[r2SCAN] Ti6NbZn [P4/mmm]: bulk modulus B0 = 102 GPa
[HSE06 + SOC] Ba4BiSbO [I4mm, No. 107], hole carriers: max. power factor/τ (T = 300 K) = 3.4 ×10¹⁰ W/(m K² s), max. power factor/τ (T = 600 K) = 7.8 ×10¹⁰ W/(m K² s), max. power factor/τ (T = 900 K) = 12 ×10¹⁰ W/(m K² s)
[r2SCAN+D3(BJ)] Sr2AlNbO6 [Fm-3m], In substituting for Nb, 1 in 4: substitution energy = 9.08 eV
[r2SCAN+rVV10 with HSE06 band edges] Sr4Se3S [P4/mmm, No. 123], N atom occupying a S lattice site, at the allowed chemical potentials that minimize its formation energy: formation energy for EF in the middle of the band gap = 1.61 eV